First-principles data

According to r2SCAN meta-GGA, Co3Sn2Se2 [R-3m] has a Co-site μ_spin magnitude (incl. SOC) of 0.45 Bohr magnetons and a net spin moment with SOC of 1.00 μB per formula unit.
At the TASK level, Al3 As1 In1 Sb3 [#8] (under biaxial strain of +1% in the (001) plane) shows a calculated minimum vertical band gap of 1.516 eV.
At the r2SCAN+rVV10 level, a film of Fm-3m ScSb (100) on Fm-3m SrS (100) shows a shortest interatomic distance across the interface of 2.81 Å and an interface dipole Δ of 1.99 eV.
According to HSE06 hybrid DFT, Ba2 Ge1 Mg4 O14 Si3 [#6] has a calculated bandgap energy of 5.81 eV.
According to r2SCAN meta-GGA, Sc3PtGa3 [C2/m] has a DOS(EF) of 0.48 per eV per atom.
At the r2SCAN meta-GGA level, Al3 Cu2(01-12) [#164] shows an electron work function of 4.59 eV.
According to r2SCAN+rVV10, Ba4AsO [Cm] has a calculated bandgap energy of 0.00 eV.
At the r2SCAN+rVV10 level, LaPd4Bi4 [I4/m] shows a CIE 1976 lightness of 77, a colour parameter a* of 1, a CIE b* of 1 and a C* of 2.
According to HSE06 hybrid DFT, the H_i-Zn_Sn associate in rutile SnO2 [#136] (remark: the host may rearrange around Zn_Sn–H_i(+1)) has a transition level ε(+/0) measured from the VBM of 0.72 eV and a transition level ε(+/0) measured down from the CBM of 2.12 eV.
According to DFT (PBEsol), Cs3 K1 Li2 P2 [#6] has a min. optical phonon freq. at Γ (imag. as negative) of 39.75 cm-1.
At the r2SCAN meta-GGA level, Sn on Hf's site next to Ta on Hf's site in monoclinic HfO2 [P21/c] shows a binding energy (isolated defects minus complex) for (Sn_Hf–Ta_Hf)⁺ from Sn_Hf⁰ + Ta_Hf⁺ of 0.09 eV and a binding energy (isolated defects minus complex) for (Sn_Hf–Ta_Hf)⁻ from Sn_Hf²⁻ + Ta_Hf⁺ of 0.60 eV.
According to r2SCAN with spin–orbit coupling, Al2 C1 S1 [#115] (remark: The undoped crystal's own electrons and holes change the coefficient by 10 μV/K or more up to 10¹⁸ per cm³ at 900 K, and the second set's often at heavier doping and lower temperature too. Those values hang on the gap, and on giving electrons and holes the same relaxation time. r2SCAN usually makes a gap too narrow. HSE06 gives these bands a gap of 1.18 eV) has an intrinsic S at 600 K of -358 μV/K and an intrinsic S at 900 K of -234 μV/K.
At the r2SCAN meta-GGA level, Ir1 Mg3 Sr1 [#129] shows a volume-specific absorption cross-section σ_abs/V of a small sphere in H₂O (400–700 nm) of 17 μm²/μm³ and a volume-specific absorption cross-section σ_abs/V of a small sphere in H₂O (700–1350 nm) of 14 μm²/μm³.
According to r2SCAN meta-GGA, Ge2ON2 [Cmc21] (at 300 K) has a phonon frequency below which 50% of the heat is carried of 67 cm-1 and a phonon frequency below which 90% of the heat is carried of 173 cm-1.
According to r2SCAN meta-GGA, In1 Ni4 Yb1 [#216] has a modulus of rigidity of 66 GPa and a modulus of elasticity in tension of 171 GPa.
At the rVV10 level, Ca6SO2Br6 [P-31m] shows an elastic stiffness constant C13 of 12.83 GPa, an elastic stiffness constant C33 of 39.27 GPa, an elastic stiffness constant C44 of 7.42 GPa and a Poisson's ratio (Voigt–Reuss–Hill average) of 0.306.